Q: What does PBEsol give for Ta3TiC2 [Pm]?
A: The lowest optical phonon at the zone centre (negative if imaginary) is 123.9 cm⁻¹.

Task: estimate the HSE06 result for C11H10Cl2N4OZn [Fdd2].
Answer: calculated least direct gap 4.46 eV and calculated band gap with spin-orbit coupling 4.46 eV